Computed values

With DFT-PBEsol, we obtain for Nb3Hg2 [I4/mmm, #139] a density of states within about 0.4 eV of the Fermi level of 0.637 states/eV per atom, a shear modulus (Hill average) of 47.57 GPa, a Young's modulus (Hill average) of 127.8 GPa, a Poisson's ratio (Hill average) of 0.343, a longitudinal speed of sound in a polycrystal of 4.056 km/s and a transverse speed of sound in a polycrystal of 1.982 km/s.

With DFT (LDA), we obtain for SnTeSe [P-3m1, #164] (superlattice with 4/4 periodicity) a density of states within about 0.4 eV of the Fermi level of 0.527 states/eV per atom.

With mBEEF, we obtain for ScAlTe2 [P-3m1] (4 + 4 superlattice) a density of states within about 0.4 eV of the Fermi level of 0.482 states/eV per atom.

Calculations on the neutral Ti_{Cu} defect in Ti2CuAl3 [R-3m, #166] (simulation box of 48 atoms) with hybrid DFT (HSE06) yield a density of states within about 0.4 eV of the Fermi level of 0.591 states/eV per atom.

Calculations on LaCu3Ni2 [P6/mmm, #191] with vdW-DF-C09 yield a density of states within about 0.4 eV of the Fermi level of 0.445 states/eV per atom.

With DFT-PBEsol, we obtain for the Sr_{Y} defect in YFePd6 [P4/mmm, #123] (substitution level 1/4) a density of states within about 0.4 eV of the Fermi level of 0.765 states/eV per atom, a spin polarisation near the Fermi level of -13.87 %, a net spin moment of the cell of 16.79 μB and a largest spin moment on one atom of 3.359 μB.

Calculations on the neutral La_{Fe} defect in C15 LaFe2 [Fd-3m, #227] (simulation box of 24 atoms) with DFT (r2SCAN) yield a density of states within about 0.4 eV of the Fermi level of 0.917 states/eV per atom, a spin polarisation near the Fermi level of -37.26 %, a net spin moment of the cell of 30.58 μB and a largest spin moment on one atom of 2.660 μB.

Calculations on Ag2CuIn9 [C2/m, #12] with rev-vdW-DF2 yield a density of states within about 0.4 eV of the Fermi level of 0.381 states/eV per atom.

Calculations on the neutral Pt_{Al} defect (11-fold site) in Co2PtCu4Al3 [P3m1, #156] (simulation box of 30 atoms) with r2SCAN+rVV10 yield a density of states within about 0.4 eV of the Fermi level of 0.480 states/eV per atom, a spin polarisation near the Fermi level of -28.48 %, a net spin moment of the cell of 10.01 μB and a largest spin moment on one atom of 1.823 μB.

Calculations on the Sb_{Nb} defect (8-fold site) in Nb5Se2 [I4/mmm, #139] (substitution level 1/25) with r2SCAN+D3(BJ)-ATM yield a density of states within about 0.4 eV of the Fermi level of 0.662 states/eV per atom.

Calculations on the Au_{Nb} defect in A15 Nb3Al [Pm-3n, #223] (substitution level 1/24) with DFT-PBEsol yield a density of states within about 0.4 eV of the Fermi level of 1.044 states/eV per atom.

Calculations on the Ga_{Sn} defect (10-fold site) in Pt2Sn3 [P63/mmc, #194] (dopant: Ga, 16.7%) with BEEF-vdW yield a density of states within about 0.4 eV of the Fermi level of 0.356 states/eV per atom.